Calculations on Na1 Nb1 O2 (space group R3m, rhombohedral) (temperature: 300) with DFT-HSE06 yield a HSE06 lattice thermal conductivity κ_lat in the c direction at 300 K from the phonon Boltzmann equation of 7.92 W/m-K.